DFT results

When KScCrBr₆ in #15 is calculated with r²SCAN with spin–orbit coupling, the local orbital moment on Cr with [1 0 −0.39] as the spin quantisation axis is -0.006 μ_B. When Sr3Ac2UP6 in C2/m is calculated with r²SCAN+rVV10, the E_hull is 54 meV per atom, the cohesion energy is 4.80 eV/atom, the calculated density is 5.57 g/cm3 and the E_form (SOC) is -1.413 eV/atom. We ran r²SCAN on Ag₃Zn₂Al₃ in #2 and found that its resistivity–mean free path product along the worst axis is 14.3 ×10⁻¹⁶ Ω m². We ran PET-MAD-S 1.6 (machine-learned potential) on TaRh₂ in #65 (under biaxial strain of -0.75% in the (100) plane) and found that its mean atomic volume is 14.8 A^3/atom. We ran PET-OMAD-S (machine-learned potential) on SrCa4CdTe6 in C2/m and found that its K0 is 43 GPa. We ran r²SCAN and r²SCAN+rVV10 on In₂Se₅ in #9 (remark: signs depend on the cell's orientation) and found that its EO coefficient r42 is -0.52 pm/V, its EO coefficient r13 is 0.49 pm/V, its EO coefficient r33 is 0.26 pm/V and its EO coefficient r51 is 0.12 pm/V. When neutral antisite W on the Nb sublattice (W_Nb) in Ta₂NbW₅ in #25 (32-atom supercell) is calculated with r²SCAN, the average outward movement of the atoms coordinating the defect site is -0.010 Å and the maximum host-atom displacement is 0.024 Å. We ran r²SCAN+U on NaCrHf₂F₁₁ in #2 and found that its mh* along [110] is 7.1 mₑ. When K₂CdSiTe₄ in #42 is calculated with r²SCAN, the formation energy from the elements is -0.72 eV/atom. When In₂Si₂O₇ in #227 (sheared by +5.4% between the [001] and [110] axes) is calculated with GGA-PBEsol, the strain energy per atom is 7.319 meV per atom and the τ_shear is 4.552 GPa. We ran r²SCAN on Zr₃Pd₄P₃ in #62 and found that its CIELAB lightness L* is 77, its CIELAB a* is 0.00, its CIELAB b* is 1 and its chroma (C*ab) is 1. We ran r²SCAN+rVV10 on Cu2HgGeTe3S in Cm and found that its barycentre of the filled part of the S 3p band referenced to the Fermi energy is -4.33 eV. When Al-site Hf (Hf_Al) in a-Al₄₀O₆₀ (mean value for the sites sampled) is calculated with r²SCAN (remark: the same calculation in HSE06 failed its lab check; a learned potential made the glass), the (+1/0) CTL above the VBM is 4.11 eV, the (0/-1) CTL above the VBM is 4.00 eV and the (+1/-1) CTL above the VBM is 4.05 eV. We ran r²SCAN on HfPdGa₂ in #62 and found that its resistivity–mean free path product along the worst axis is 98.3 ×10⁻¹⁶ Ω m². We ran GGA-PBEsol on NbCr₃Al₂C₂ in #156 (under biaxial strain of -3% in the (0001) plane) and found that its strain energy per atom is 26.45 meV per atom and its average in-plane stress (tensile positive) is -12.58 GPa. When AgSnSe in #14 is calculated with r²SCAN+rVV10, the selenium 4p occupation number per atom is 4.6 and the barycentre of the filled part of the Se 4p band referenced to the Fermi energy is -3.54 eV. When LaRh2GaGe in I4mm is calculated with OFR2, the mean atomic volume is 18.4 A^3/atom. We ran r²SCAN+U on Mo2(PO4)3 in P1 and found that its average Bader volume of Mo is 9.9 Å^3, its average Bader volume of P is 2.8 Å^3 and its average Bader volume of O is 16.2 Å^3. We ran r²SCAN+U on Cr₂TcAsO₆ in #1 and found that its local magnetic moment on Tc is -1.40 μ_B. We ran r²SCAN with HSE06 band edges on O-site F (F_O) in monoclinic RbTaO₃ (Wyckoff 4i, at 0.33 0 0.91 in direct coordinates) (remark: further charges may be stable) and found that its number of unpaired electrons per defect of charge +1 is 0.00 and its number of unpaired electrons per defect of charge 0 is 1. When AgGeTe₄ in #11 is calculated with r²SCAN+rVV10, the calculated Eg^SOC is 0.00 eV. When CdI2-type SiS₂ is calculated with r²SCAN with spin–orbit coupling, the Seebeck tensor component Saa at 900 K without doping is -373 μV/K and the Sc (undoped, 900 K) is 604 μV/K. We ran r²SCAN shifted to the HSE06 gap on Y9InSi3S21 in R3 and found that its energy at which direct absorption first reaches 1 per micrometre is 3.38 eV, its calculated energy difference ΔE (absorption onset minus band gap) is 0.38 eV, its energy at which direct absorption first reaches 10 per micrometre is 3.79 eV, its absorption coefficient at 589 nm from direct transitions is 0.00 per μm and its maximum theoretical PV efficiency for a 0.5-micrometer-thick absorber (direct absorption only) is 2.1 %. We ran HSE12s on S substituting for Cl in a sheet of Li2HfCl6 (1 in 24) and found that its EA is 5.97 eV. When the (310) facet of ordered Sn₀.₂Ge₀.₈ in #88 is calculated with r²SCAN+rVV10, the work function φ is 4.61 eV. When the Al vacancy (V_Al) in Ti₂Ni₂AlBi in #122 is calculated with r²SCAN with HSE06 band edges, the (+3/+2) CTL above the VBM is 0.22 eV, the (+3/+2) CTL below the CBM is 0.44 eV, the (+2/+1) CTL above the VBM is 0.30 eV, the (+2/+1) CTL below the CBM is 0.36 eV, the (+1/0) CTL above the VBM is 0.40 eV and the (+1/0) CTL below the CBM is 0.26 eV. We ran r²SCAN+rVV10 on AgCu₂AsTe₄ in #121 and found that its per-axis rms displacement of Ag atoms from equilibrium at 298 K is 0.156 Å, its per-axis rms displacement of Cu atoms from equilibrium at 298 K is 0.147 Å, its per-axis rms displacement of As atoms from equilibrium at 298 K is 0.112 Å and its per-axis rms displacement of Te atoms from equilibrium at 298 K is 0.126 Å. When RbBa₂TeO₆ in #14 is calculated with r²SCAN, the dNN(Te–O) is 1.92 Å, the dNN(Ba–O) is 2.67 Å and the dNN(Rb–O) is 2.72 Å. We ran r²SCAN on SrSc₂Si₃O₁₀ in #11 and found that its square root of the a-axis mean-square displacement of Si at 298 K is 0.062 Å, its r.m.s. amplitude of vibration of silicon parallel to the b axis at 298 K is 0.067 Å, its rms displacement of Si along c at 298 K is 0.062 Å, its square root of the a-axis mean-square displacement of O at 298 K is 0.081 Å, its r.m.s. amplitude of vibration of oxygen parallel to the b axis at 298 K is 0.087 Å and its rms displacement of O along c at 298 K is 0.084 Å. When Li2CuSb in F-43m is calculated with r²SCAN, the mean atomic volume is 15.6 A^3/atom. When CaAgMgF₆ in #102 is calculated with HSE, the electronic dielectric constant is 2.34, the n is 1.53, the Δn is 0.025, the electronic zero-frequency reflectivity R(0) is 0.044 and the electronic polarizability is 9.04 Å³ per formula unit. We ran r²SCAN on Ba3SrAu2O4Br2 in Cm and found that its calculated minimum vertical band gap is 2.609 eV.